Task: estimate the r2SCAN result for CoCr2SeS3 [Imm2].
Answer: hull distance 10 meV/atom, E_coh 4.17 eV per atom and mass per unit volume 4.44 g cm⁻³

Q: What does r2SCAN give for C2 Ga2 Nb1 Ti3 [No. 156]?
A: The Nb-site V_zz is 2.30 ×10²¹ V/m², the niobium electric field gradient (EFG) asymmetry parameter is 0.00, the Nb quadrupolar coupling constant C_Q (absolute value) is 17.8 MHz and the highest-frequency Nb NQR line is 2.97 MHz.

Q: What does HSE06 give for In2 N1 Ti2 [No. 166]?
A: The volume per atom is 16 A^3/atom.

Q: What does HSE06 + SOC give for Cu2Ga2TeSe3 [C2]?
A: The intrinsic carrier concentration at 900 K is 1e+16 per cm³.

Task: estimate the HSE06 result for Ge substituting for In (next to 3 As and 1 Sb) in In2Al6AsSb7 [P3m1] (1 in 6) (remark: doubtful: it includes the strain energy of another functional's geometry).
Answer: energy of substitution 1.5 eV

Task: estimate the PBEsol result for the (100) surface of YNi2Zn4 [I4/mmm] (9.5 Å film).
Answer: vacuum work function 4.1 eV

Q: What does r2SCAN+rVV10 give for Bi3 Se1 Te4 Y8 [No. 166]?
A: The density of states at the Fermi level with spin-orbit coupling is 0.36 per eV per atom.

Task: estimate the r2SCAN+rVV10 result for Cs2 P2 Pt1 [No. 63].
Answer: P-site V_zz 4.32 ×10²¹ V/m² and phosphorus electric field gradient (EFG) asymmetry parameter 0.53

Task: estimate the r2SCAN shifted to the HSE06 gap result for CaCuSiO4·H2O [P21/c].
Answer: n_∞ 1.69, high-frequency dielectric constant 2.87, optical constant n at 589 nm 1.72, static electronic birefringence 0.023, birefringence at a wavelength of 589 nm 0.031 and Abbe coefficient 37
As measured, it has a refractive index of 1.729 (stringhamite, at 589 nm, greatest principal value).

Task: estimate the r2SCAN+rVV10 result for Hf3 N8 Si3 [No. 166].
Answer: conduction-band effective mass 0.49 m_e

Task: estimate the PBEsol result for Al1 Fe4 Si2 V1 [No. 166].
Answer: Voigt–Reuss–Hill shear modulus 159.0 GPa, modulus of elasticity (Hill average) 395.4 GPa, C11 471.9 GPa, C12 149.2 GPa and C13 152.1 GPa

Task: estimate the vdW-DF3-opt2 result for Cd2 Hg1 Mg1 S4 [No. 121] ([100] axis strained by +1.6%, remaining dimensions unchanged).
Answer: reciprocal of the direction-averaged inverse hole effective mass 0.354 m_e, energy relative to the unstrained structure 1.323 meV/atom and stress along the uniaxial loading direction (positive for tension) 1.081 GPa

Task: estimate the r2SCAN+rVV10 result for amorphous In42Zn35Ga23 oxide (remark: a learned potential made the glass; this method failed its lab check; its conductivities tend to be low).
Answer: Allen-Feldman thermal conductivity at 600 K 0.873 W/m·K

Task: estimate the r2SCAN+rVV10 result for Cr1 Cs1 O2 P2 Se5 [No. 1].
Answer: hole effective mass at 11° from the normal to the bc plane 2.6 m_e and hole effective mass at 2° from the b axis 7.1 m_e

Task: estimate the r2SCAN+rVV10 result for Bi1 K1 Te2 [No. 166] (elements: metals).
Answer: minimum swap energy ΔE_swap over pairs of unlike atoms 1.32 eV

Q: What does r2SCAN with HSE06 band edges give for Ba_i in Al4 Ba3 O9 [No. 2] (at the chemical potential limit most favorable to the defect) (remark: further charges may be stable)?
A: The defect formation energy of the +2 charge state for E_F at the valence band edge is -5.74 eV.

Q: What does r2SCAN give for VZn5 [Cmmm] (remark: metallic, and in good metals electrons carry most of the heat)?
A: The B/G ratio is 1.86, the longitudinal elastic wave velocity (v_l) is 4.80 km s⁻¹, the transverse acoustic velocity is 2.69 km s⁻¹, the mean sound velocity v_m is 2.99 km s⁻¹, the Debye temperature T_D is 369 K and the κ_ph,min is 0.97 W/m·K.

Q: What does r2SCAN give for Ca3V2O8 [R-3m] (remark: has imaginary modes; without LO-TO splitting)?
A: The highest optical phonon frequency at Γ is 931 cm-1.

Task: estimate the r2SCAN result for Co3 Sc1 Si2 [No. 191] (remark: metallic, and in good metals electrons carry most of the heat).
Answer: B/G ratio 1.52, longitudinal elastic wave velocity (v_l) 7.74 km s⁻¹, transverse acoustic velocity 4.59 km s⁻¹, mean sound velocity v_m 5.08 km s⁻¹, Debye temperature T_D 650 K and κ_ph,min 1.7 W/m·K

Q: What does r2SCAN give for a (010)-oriented surface of Al6 O11 Sr2 [No. 58] (outermost layer 2 Al, subsurface O, from the bulk band edges)?
A: The CBM depth below vacuum is 1.7 eV.

Q: What does r2SCAN+rVV10 with HSE06 band edges give for V_Ga in CuAu-type InGaAs2 (remark: further charges may be stable)?
A: The trap level E_t − E_v (+/3-) is 0.54 eV and the trap depth E_c − E_t (+/3-) is 0.16 eV.

Task: estimate the r2SCAN+rVV10 result for Ba1 La1 Ni2 Sb2 [No. 164].
Answer: average atomic basin volume of barium from Bader analysis 28.0 Å³, average atomic basin volume of lanthanum from Bader analysis 22.4 Å³, average atomic basin volume of nickel from Bader analysis 19.3 Å³ and average atomic basin volume of antimony from Bader analysis 32.2 Å³

Task: estimate the r2SCAN result for Au14 Cr1 Sb1 [No. 38].
Answer: magnetization M 0.0 μB/atom

Task: estimate the r2SCAN result for C1 N3 Ta2 V2 [No. 6].
Answer: ρ(300 K) 37 micro-ohm cm